DFT results

[rev-vdW-DF2] tetragonal TiZr2Al (I4/mmm): cell volume = 155.2 Å³, number of formula units Z = 2, volume per atom = 19.40 Å³
[HSE06] monoclinic CsK4H5 (C2/m): unit cell volume = 497.1 Å³, number of formula units Z = 2